Calculated properties

α-KNO<sub>3</sub> by r2SCAN0 -> volume of the conventional unit cell 309.2 Å³, number of formula units Z 4
La<sub>2</sub>LiO<sub>3</sub>H (Immm) by DFT-r2SCAN -> volume of the conventional unit cell 173.7 Å³, number of atoms in the cell 14
rock-salt YbSe by PET-OMat-S (machine-learned potential) -> volume of the conventional unit cell (Z = 4) 180.6 Å³
Ni<sub>4</sub>TmP<sub>2</sub> (P4<sub>2</sub>/mnm) by DFT-r2SCAN -> volume of the conventional unit cell 174.6 Å³, number of formula units Z 2